Fe3Al [Fm-3m], -2.4% uniaxial strain along [111] / GGA-PBEsol / atomic orbital magnetic moment (most magnetic element): 0.050 μB / strain energy: 8.105 meV/atom / uniaxial stress (tension positive): -9.582 GPa
MnLi2Br2Cl2 [No. 25], superlattice with a 2 + 2 repeat / GGA-PBEsol / atomic orbital magnetic moment (most magnetic element): 0.006 μB / isotropic Poisson ratio (VRH): 0.253 / longitudinal wave velocity of the polycrystalline aggregate: 3.566 km s⁻¹ / isotropic aggregate V_S: 2.051 km s⁻¹ / θ_D from the mean sound velocity: 245.9 K
AlPtCoMn [No. 216], -0.5% isotropic strain within the (110) plane / GGA-PBEsol / atomic orbital magnetic moment (most magnetic element): 0.028 μB / strain energy: 0.803 meV/atom / mean in-plane stress σ_∥ (positive = tensile): -1.925 GPa
Mn4Fe3Ni [I4/mmm] / rVV10 / atomic orbital magnetic moment (most magnetic element): 0.021 μB / isotropic Poisson ratio (VRH): 0.294 / longitudinal wave velocity of the polycrystalline aggregate: 6.284 km s⁻¹ / isotropic aggregate V_S: 3.394 km s⁻¹ / θ_D from the mean sound velocity: 498.2 K
GaNi2Fe [No. 123] / LDA / atomic orbital magnetic moment (most magnetic element): 0.085 μB
FeMn4Hf5 [No. 123] / r²SCAN (remark: doubtful) / atomic orbital magnetic moment (most magnetic element): -0.077 μB